Calculated properties

| Crystal | Space group | Theory | Remark | Result | expt. |
|---|---|---|---|---|---|
| MoKCl6 | C2/c | HSE06 | - | calculated minimum vertical gap between the valence and conduction bands 1.47 eV | - |
| Ba2HoO3Cl | P4/nmm | HSE06 | 4f levels left out | calculated minimum vertical gap between the valence and conduction bands 4.89 eV | - |
| ZrBa4As4 | P42/nmc | HSE06 | - | calculated minimum vertical gap between the valence and conduction bands 1.48 eV; calculated E_g (with SOC) 1.37 eV | - |
| C12H12Cl4N2O2U | P-1 | HSE06 | - | calculated minimum vertical gap between the valence and conduction bands 3.12 eV; calculated E_g (with SOC) 3.12 eV; calculated direct band gap with SOC 3.12 eV | - |
| calcite CaCO3 | R-3c | HSE06 | - | calculated minimum vertical gap between the valence and conduction bands 7.36 eV; theoretical density 2.68 g cm⁻³; signed distance to the hull of all other phases (positive above) -248 meV per atom | density 2.7 g/cm³ (298 K) |
| Sr4SbAsO | I4mm | HSE06 | - | calculated minimum vertical gap between the valence and conduction bands 1.80 eV; calculated E_g (with SOC) 1.59 eV; calculated direct band gap with SOC 1.64 eV | - |
| Ti2ZrN4 | Pnma | HSE06 | - | calculated minimum vertical gap between the valence and conduction bands 0.62 eV; calculated E_g (with SOC) 0.62 eV | - |
| PrPoCl | P4/nmm | HSE06 | 4f levels left out | calculated minimum vertical gap between the valence and conduction bands 0.75 eV | - |
| VCs2OF5 | I4mm | HSE06 | - | calculated minimum vertical gap between the valence and conduction bands 4.95 eV; calculated E_g (with SOC) 4.93 eV | - |
| BaLa2TeO8 | P-1 | HSE06 | - | calculated minimum vertical gap between the valence and conduction bands 4.46 eV; calculated E_g (with SOC) 4.27 eV; calculated direct band gap with SOC 4.46 eV | - |
| VZnSF5 | P-1 | HSE06 | - | calculated minimum vertical gap between the valence and conduction bands 1.76 eV | - |
| ZnK2P4O12 | Cc | HSE06 | - | calculated minimum vertical gap between the valence and conduction bands 7.06 eV; calculated E_g (with SOC) 7.05 eV | - |